First-principles data

[r²SCAN] Zn3MoO5 (space group Cmc21): volume of the unit cell = 1228 Å³, number of formula units Z = 12
[r2SCAN+rVV10] monoclinic InMoAs22Te12Se24 (space group Pm): volume of the unit cell = 1564 Å³, number of atoms in the cell = 60